Computed values

r²SCAN+rVV10 run on HgInPSe [R3m, #160] finished: basal-plane hole effective mass = 0.37 mₑ, hole eff. mass (c direction) = 1.1 mₑ
DFT-r2SCAN run on NaLa₇Zr₆N₁₄(2-1-13) slab [R-3, #148] finished: surface formation energy = 1.04 J/m²